Q: What does r2SCAN give for Y₂CSe (R-3m, No. 166)?
A: The theoretical density is 5.52 g/cc, the formation energy ΔE_cp relative to the most competing phases is -49 meV/atom and the cohesive energy of the solid is 6.01 eV/atom.